Rh3Zn2Ge (P-3m1) by DFT (r2SCAN) -> interband ε2 (3 eV) 14, interband ε2 (5 eV) 5.3
LiPu4Tl5 (P4/mmm) by DFT (r2SCAN) -> states at the Fermi level per eV per atom of its element (Pu 6d) 0.43, states at the Fermi level per eV per atom of its element (Pu 5f) 1.81, states at the Fermi level per eV per atom of its element (Tl 6s) 0.037, states at the Fermi level per eV per atom of its element (Tl 6p) 0.30
RbLiI2O6 (Pm) by DFT (r2SCAN) -> volume 19.6 Å³ per atom
CaZn3O4 (210) (Pmn2_1) by DFT (r2SCAN) -> surface energy 0.99 J/m²